Task: estimate the r²SCAN+rVV10 result for orthorhombic Br2 Mg1 Se1 Sn1 (Cmcm, #63).
Answer: magnetic moment 0.00 μB per formula unit

Q: What does DFT (r2SCAN) give for rhombohedral H5 Ti2 (R-3m, #166)?
A: The magnetic moment is 0.00 μB per formula unit.